When MnYC2 (Cmcm, No. 63) is calculated with r2SCAN, the magnetic moment per atom is 0.47 μB per atom.